Calculated properties

Q: What does r²SCAN give for HfIr [Cmcm, No. 63]?
A: The computed band-gap energy is 0.00 eV.

Task: estimate the r²SCAN result for CsHBr4 [Cm].
Answer: computed band-gap energy 2.49 eV